Q: What does DFT (r2SCAN) give for CaF2-type cobalt disilicide?
A: The unit-cell volume (Z = 4) is 150.1 Å³.

Q: What does r²SCAN+rVV10 give for Tl6WCl12 (R-3)?
A: The unit cell volume (hexagonal axes) is 1697 Å³, the number of formula units Z is 3 and the volume per atom is 29.77 Å³.